Computed values

Within r²SCAN+rVV10, LaAg(CO3)2 (C2/c, no. 15) is found to have a unit cell volume of 530.0 Å³, a number of atoms in the cell of 40 and a volume per atom of 13.25 Å³.
Within PBEsol, MgCd2Hg2Te5 (Imm2, no. 44) is found to have a unit cell volume of 684.4 Å³, a number of formula units Z of 2 and a volume per atom of 34.22 Å³.
MoSSe (P3m1) was studied in PBE+D3(BJ), where its unit cell volume (Z = 4) equals 221.1 Å³ and its volume per atom equals 18.43 Å³.
ordered Sn0.5Ge0.5O (Cmc2_1, no. 36) was studied in LDA, where its unit-cell volume equals 245.6 Å³, its number of atoms in the cell equals 16 and its volume per atom equals 15.35 Å³.